| crystal | symmetry | functional | result |
|---|---|---|---|
| Sr$_2$PtZn$_3$ | Fmmm, no. 69 | r2SCAN | unit cell volume 1159 Å³; number of formula units Z 8 |
| Sr$_2$BiCl | R-3m, no. 166 | r2SCAN+rVV10 | unit cell volume (hexagonal axes, Z = 3) 415.3 Å³ |
| Ni$_6$PtGe$_4$ | P3m1, no. 156 | PBEsol | unit cell volume (Z = 1) 142.2 Å³ |
| TiSn2 | P4/mmm | r2SCAN | unit cell volume (Z = 1) 66.48 Å³ |